HISS predicts that Zr3Nb3Ir2 [Pmm2, no. 25] has a volume of the conventional unit cell (8 atoms) of 144.9 Å³ and a volume per atom of 18.11 Å³.
r²SCAN+rVV10 predicts that Ag2HgICl3 [Cm, no. 8] has a unit-cell volume of 358.7 Å³ and a number of formula units Z of 2.
r2SCAN gives Ca4SeS3 [P2/c] a unit cell volume of 381.4 Å³, a number of atoms in the cell of 16 and a volume per atom of 23.84 Å³.
PET-OMat-S (machine-learned potential) gives Ba2HfTe4 [I4/mmm, no. 139] a volume of the unit cell (14 atoms) of 545.2 Å³.
r2SCAN predicts that Na3As-type lithium phosphide has a unit cell volume (8 atoms) of 117.0 Å³ and a volume per atom of 14.63 Å³.
r2SCAN gives dicobalt nitride (Co2N) [Pnnm, no. 58] a cell volume V (6 atoms) of 54.96 Å³.
PBEsol gives Ag3TaSe2Te2 [Cmm2, no. 35] a volume of the unit cell of 476.9 Å³ and a number of formula units Z of 2.
PBEsol gives Sc4Rh2CoNi [C2/m, no. 12] a unit-cell volume of 249.8 Å³ and a number of formula units Z of 2.
r2SCAN predicts that Hf3Ti3CoSeS [P-6, no. 174] has a cell volume (9 atoms) of 146.9 Å³.
r2SCAN predicts that TiNbCo4 [P4_122, no. 91] (remark: doubtful) has a cell volume (Z = 4) of 304.5 Å³.
r2SCAN predicts that Er2NiSb2 [P-4m2, no. 115] has a unit cell volume of 480.2 Å³, a number of atoms in the cell of 20 and a volume per atom of 24.01 Å³.
r2SCAN gives NaAlTe2 [I4/mcm, no. 140] a unit cell volume of 470.9 Å³, a number of atoms in the cell of 16 and a volume per atom of 29.43 Å³.
PBE predicts that Ba3HfTi2O9 [Amm2] has a unit cell volume (Z = 2) of 411.0 Å³ and a volume per atom of 13.70 Å³.
MACE-MPA-0 (machine-learned potential) gives CdHg2ZnS4 [Cm] a volume of the conventional unit cell of 400.0 Å³ and a number of formula units Z of 2.
r2SCAN predicts that TaAuGa2 [P4/mmm, no. 123] has a unit-cell volume (4 atoms) of 64.69 Å³ and a volume per atom of 16.17 Å³.
PET-OMat-S (machine-learned potential) predicts that CeIrSi [I4_1md, no. 109] has a volume of the conventional unit cell of 247.3 Å³ and a number of atoms in the cell of 12.